Calculated properties

- Ag2CdGeSe4 (space group P-42m): r2SCAN+rVV10 conventional cell volume (8 atoms) 208.2 Å³, volume per atom 26.03 Å³
- Ba2HfO4 (space group No. 55): DFT-r2SCAN conventional cell volume (Z = 2) 235.6 Å³
- La4MgZn5 (space group No. 123): DFT-r2SCAN conventional cell volume 247.6 Å³, number of atoms in the cell 10
- Tb4Mn5Co3 (space group No. 194): DFT-PBE conventional cell volume (Z = 2) 389.3 Å³, volume per atom 16.22 Å³
- Nb11Tc7O52 (space group No. 1): DFT-r2SCAN conventional cell volume 1210 Å³, number of atoms in the cell 70
- BeO2 (space group Pa-3): MACE-MPA-0 (machine-learned potential) conventional cell volume 86.63 Å³, number of atoms in the cell 12
- ZrTa2Ge2Si4 (space group No. 21): DFT-PBEsol conventional cell volume 276.2 Å³, number of formula units Z 2, volume per atom 15.35 Å³
- Ca2CoWO6 (space group No. 225): PET-OMat-S (machine-learned potential) conventional cell volume 494.9 Å³, number of atoms in the cell 40
- La2BiAlO6 (space group No. 87): SCAN+rVV10 conventional cell volume (20 atoms) 269.7 Å³
- RuPo2 (space group No. 162): r2SCAN+rVV10 conventional cell volume 233.1 Å³, number of formula units Z 3, volume per atom 25.90 Å³
- PdNiGeSi (space group No. 31): TPSS conventional cell volume (Z = 2) 112.6 Å³
- CoFe (space group No. 166): DFT-PBE conventional cell volume (hexagonal axes, 6 atoms) 68.85 Å³